Calculations on Rh$_3$Sn in No. 139 with SevenNet-l3i5 (machine-learned potential) yield a volume of the conventional unit cell (8 atoms) of 125.2 Å³.

With GGA-PBEsol, we obtain for MgSc$_3$In in No. 63 a unit cell volume of 446.2 Å³ and a number of formula units Z of 4.